{"formula": "Ba1 Pt1 S1", "sg": "P63/mmc", "xc": "PET-OMAD-S (machine-learned potential)", "unit cell volume [Å³]": 137.3, "number of formula units Z": 2}
{"formula": "calcium tantalum oxynitride", "sg": "Pmc21", "xc": "HSE06", "unit cell volume (20 atoms) [Å³]": 244.6}
{"formula": "Ag1 In1 O1", "sg": "P-42m", "xc": "PBEsol", "unit cell volume [Å³]": 236.1, "number of atoms in the cell": 12, "volume per atom [Å³]": 19.67}
{"formula": "Cd1 S1 Se1 Sn1", "sg": "R3m", "xc": "r2SCAN", "unit cell volume (hexagonal axes) [Å³]": 286.6, "number of atoms in the cell": 12}
{"formula": "Fe1 Ir1 O6 Sc1", "sg": "P3", "xc": "r2SCAN+U", "unit cell volume [Å³]": 198.5, "number of atoms in the cell": 18}
{"formula": "Co1 Mn1 Ta4", "sg": "I422", "xc": "HSE06", "unit cell volume (Z = 2) [Å³]": 186.5}
{"formula": "Pb7S5Se2", "sg": "C2/m", "xc": "MACE-MPA-0 (machine-learned potential)", "unit cell volume [Å³]": 787.2, "number of atoms in the cell": 28, "volume per atom [Å³]": 28.11}
{"formula": "Sn2 Y1", "sg": "P6/mmm", "xc": "SevenNet-0 (machine-learned potential)", "remark": "doubtful: it relaxed to a cell whose proportions differ from the given one's by over 8%", "unit cell volume [Å³]": 78.20, "number of formula units Z": 1, "volume per atom [Å³]": 26.07}